Cu2HgGeSeS3 (space group Cm), N on Se's site by r²SCAN with HSE06 band edges -> transition level ε(0/−1) measured from the VBM 0.04 eV, transition level ε(0/−1) measured down from the CBM 0.90 eV
β-Al$_{0.5}$In$_{0.25}$Ga$_{1.25}$O$_{3}$/β-(Al$_{0.375}$Ga$_{0.625}$)$_{2}$O$_{3}$ heterojunction, pseudomorphic on β-Ga$_{2}$O$_{3}$(−201) by a dielectric-dependent hybrid + SOC (remark: this method failed a lab check: barrier for holes) -> VBO (β-Al0.5In0.25Ga1.25O3 relative to β-(Al0.375Ga0.625)2O3) 0.268 eV